Simulation summary

r2SCAN+rVV10 run on lanthanum diiodide (LaI2) in No. 139 finished: energy above hull = 9 meV/atom, cohesive energy = 4.02 eV/atom, states at Fermi level = 0.38 per eV per atom, unenhanced Sommerfeld coefficient = 2.67 mJ/(mol K²), density = 6.01 g/cm³, formation energy with spin-orbit coupling = -1.629 eV/atom
DFT-r2SCAN run on EuAuP in No. 194 finished: energy above hull = 0.0 meV/atom, cohesive energy = 4.06 eV/atom, states at Fermi level = 0.23 per eV per atom, unenhanced Sommerfeld coefficient = 1.62 mJ/(mol K²), density = 9.54 g/cm³, formation energy with spin-orbit coupling = -1.086 eV/atom